Calculated properties

When Bi3Al4As [P-43m] (temperature: 900, bands: hse06, carriers: electrons, doping: 19) is calculated with strained cells' stresses (r²SCAN+rVV10), the P-wave modulus M as provided to AMSET is 91 GPa.
We ran r²SCAN+rVV10 on KAlSb4 [Pnma] and found that its C11 is 37.1 GPa, its C12 is 17.9 GPa, its C13 is 13.5 GPa, its C22 is 74.1 GPa, its C23 is 12.1 GPa and its C33 is 44.3 GPa.
We ran r²SCAN with HSE06 band edges on a vacant F site in PtZnF6 [R-3] (at the defect's most favorable μ limit) and found that its charge-state +1 formation energy (EF at the VB maximum) is 0.34 eV, its charge-state 0 formation energy (EF at the VB maximum) is 1.53 eV and its charge-state -1 formation energy (EF at the VB maximum) is 4.84 eV.
We ran r2SCAN on RhP3O9 [Cc] and found that its modulus of rigidity is 47.1 GPa, its modulus of elasticity is 116 GPa, its Poisson ratio is 0.24, its mass density is 3.56 g/cc, its bulk modulus B is 71.6 GPa and its AU is 0.67.
We ran the study of a defect (r²SCAN, against HSE06's band edges) on interstitial H in HgBeTe2 [I-42d] and found that its defect formation energy at mid-gap under the most favorable growth conditions is 1.96 eV.
When Cm3Si2S8Br [C2/c] is calculated with r2SCAN, the ΔE_hull is 0.0 meV/atom, the cohesive energy is 4.89 eV per atom, the mass density is 5.85 g/cc, the net magnetic moment is 7 μB per formula unit and the formation energy per atom including spin-orbit coupling is -1.613 eV per atom.
When Hf2C [P-31m] is calculated with r2SCAN, the lowest Γ-point phonon frequency excluding acoustic modes (imaginary reported as negative) is 60.34 cm^-1.
We ran r2SCAN on Pt5Rh4Co [Pmmm] and found that its C11 is 432 GPa, its C12 is 185 GPa, its C13 is 152 GPa, its C22 is 337 GPa, its C23 is 202 GPa and its C33 is 433 GPa.